{"compound": "MgV2O2F8", "space_group": "#12", "system": "at 1 GPa", "method": "HSE06+D3", "first-shell F bond distance (max.) [Å]": 1.982, "change in cell volume [%]": -4.092}